First-principles data

Crystal; Space group; Case; Method; Remark; Result
CdCsLuTe3; No. 63; -; r²SCAN; -; "energy given off on taking up O2 7.70 eV per molecule; mass that the first step takes up as O2 2.0 %"
B3C3Na2; No. 189; species: O2; r²SCAN; -; "energy given off on taking up O2 9.80 eV per molecule; mass that the first step takes up as O2 5.6 %"
As2CsNa5; No. 71; -; r²SCAN+rVV10; the crystal is unstable; energy given off on taking up O2 7.44 eV per molecule
CuAu3S2; R-3m; -; r²SCAN; the crystal is unstable; energy given off on taking up O2 3.47 eV per molecule
OsPS; No. 14; -; r²SCAN+rVV10; -; "energy given off on taking up O2 5.13 eV per molecule; mass that the first step takes up as O2 15.8 %"
CsInSn2S6; P-31m; -; r²SCAN+rVV10; -; "energy given off on taking up O2 4.27 eV per molecule; mass that the first step takes up as O2 12.6 %"
L10 PtZn; P4/mmm; species: O2; r²SCAN; -; "energy given off on taking up O2 4.21 eV per molecule; mass that the first step takes up as O2 4.1 %"